Computed values

According to r2SCAN+rVV10, P6/mmm ZrB2(10-11) on Im-3m Nb(110) has a work of separation of 4.61 J/m², a shortest distance across of 2.40 Å and a contact potential of -0.484 eV. According to r2SCAN+rVV10, orthorhombic Ag$_{2}$SeO$_{4}$(001) on top of hexagonal LiO(0001) has a work of separation of 0.770 J/m², a shortest distance across of 1.89 Å and an interface dipole of 2.21 eV. According to HSE, NiCo$_{3}$O$_{8}$ [R$\bar{3}$m] has a theoretical band gap of 2.2 eV. According to HSE, Cu$_{2}$MnGeTe$_{4}$ [I$\bar{4}$2m] has a theoretical band gap of 0.8 eV. At the r2SCAN+rVV10 level, a Cu$_{2}$CdGeTeSe$_{3}$(110) slab [Cm] (outermost layer half a layer of Te, subsurface Cu, from the bulk band edges) shows a surface ionization energy of 5.3 eV. At the vdW-DF3-opt2 level, RuO$_{4}$ (ruthenium tetroxide) [I$\bar{4}$2m] shows a lowest optical phonon at the zone centre (negative if imaginary) of 93.31 cm⁻¹. At the r2SCAN+rVV10 level, tetragonal CdZnTe$_{2}$(100) [zincblende (110)] on top of orthorhombic In$_{4}$Te$_{3}$(010) shows a work of separation of 0.35 J/m², a shortest distance across of 2.63 Å and an interface dipole of 0.38 eV. At the r²SCAN level, Y2Pd2Ag [P4/mbm] shows a states at the Fermi level per eV per atom of its element (Y 4d) of 0.79, a states at the Fermi level per eV per atom of its element (Pd 4d) of 0.11 and a states at the Fermi level per eV per atom of its element (Ag 4d) of 0.041. At the r2SCAN+rVV10 level, a K$_{2}$TiTeS$_{2}$(201) slab [Cmcm] shows a surface energy of 0.3 J/m². According to r²SCAN, Ca$_{5}$CdPb$_{3}$ [P6$_{3}$/mcm] has a colour CIELAB (L*) of 78, a colour CIELAB (a*) of -5, a colour CIELAB (b*) of -3 and a colour CIELAB (C*) of 6. According to HSE06 + spin-orbit coupling, n-type carriers in InGaSnF$_{6}$ [P3m1] has a Seebeck coefficient at 300 K (doping 1e+18 per cm³) of -449 μV/K, a Seebeck coefficient at 300 K (doping 1e+19 per cm³) of -256 μV/K, a Seebeck coefficient at 300 K (doping 1e+20 per cm³) of -107 μV/K and a Seebeck coefficient at 300 K (doping 1e+21 per cm³) of -41 μV/K. At the r2SCAN+U shifted to the HSE06 gap level, Rb$_{2}$Fe(SO$_{4}$)$_{2}$·6H$_{2}$O Tutton salt shows an onset of direct absorption at 1 per μm of 6.47 eV, a theoretical onset above band gap of 2.18 eV, an onset of direct absorption at 10 per μm of 8.16 eV, a direct absorption at 589 nm of 0.00 per μm and an efficiency of an ideal solar cell 0.5 μm thick by direct absorption of 0.0 %.